Calculated properties

compound & symmetry & theory & result \\
\hline
cubic LaPt3 & Pm-3m & r²SCAN & cell volume (4 atoms) 74.84 Å³ \\
orthorhombic Ti2PtCuAl4 & Amm2 & PET-MAD-S 1.6 (machine-learned potential) & unit-cell volume 248.4 Å³; number of atoms in the cell 16; volume per atom 15.53 Å³ \\
monoclinic Sc2BiSbTe6 & Pm & r2SCAN+D3(BJ) & unit cell volume 316.1 Å³; number of atoms in the cell 10 \\
face-centered cubic gold & - & revPBE & volume of the unit cell (4 atoms) 74.12 Å³ \\
tetragonal ordered GaAs0.8Sb0.2 & I-4m2 & GGA-PBEsol & volume of the unit cell (20 atoms) 475.7 Å³ \\
GeSi3 & P-4m2 & GGA-PBEsol & volume of the conventional unit cell 82.43 Å³; number of formula units Z 1; volume per atom 20.61 Å³ \\
monoclinic Sr2Al2O5 & C2/m & r²SCAN & volume of the conventional unit cell (18 atoms) 229.4 Å³ \\
monoclinic CuInW2O8 & P2 & PET-OMAD-S+D3(BJ) (machine-learned potential) & cell volume V (12 atoms) 136.1 Å³ \\
cubic NiCu & Pm-3m & WC & cell volume V (2 atoms) 21.78 Å³ \\
monoclinic MgThI2Br4 & C2/m & rVV10 & unit cell volume (Z = 2) 592.0 Å³ \\
hexagonal SnGe & P-6m2 & r²SCAN & unit cell volume 230.3 Å³; number of formula units Z 4 \\
TbBi3S6 & P21/m & r2SCAN+rVV10 & unit-cell volume 501.2 Å³; number of formula units Z 2; volume per atom 25.06 Å³ \\
orthorhombic AlBiSe & Pnma & r²SCAN & cell volume V 347.1 Å³; number of atoms in the cell 12 \\
In2NP & P-4m2 & LDA & volume of the conventional unit cell (Z = 2) 156.7 Å³ \\
Ba2MgP2 & Cmc21 & PET-MAD-S 1.6+D3(BJ) (machine-learned potential) & cell volume V (20 atoms) 600.4 Å³ \\
tetragonal ordered Sc0.5Ga0.5N & P4/mmm & SevenNet-l3i5 (machine-learned potential) & conventional cell volume 43.39 Å³; number of atoms in the cell 4; volume per atom 10.85 Å³ \\